PdPt12Cu3 [P4/mmm] | r2SCAN | PDOS(EF) of palladium 4d orbitals per eV per atom of Pd: 0.82 | PDOS(EF) of platinum 5d orbitals per eV per atom of Pt: 0.85 | PDOS(EF) of copper 3d orbitals per eV per atom of Cu: 0.26
a-NiWB (atomic ratio Ni:W:B = 50:12:38) | r2SCAN (remark: a learned potential made the glass; this method failed its lab check) | total thermal conductivity at 100 K: 1.86 W/m-K | total thermal conductivity at 150 K: 2.67 W/m-K | total thermal conductivity at 200 K: 3.44 W/m-K | total thermal conductivity at 250 K: 4.18 W/m-K | total thermal conductivity at 400 K: 6.35 W/m-K | total thermal conductivity at 500 K: 7.78 W/m-K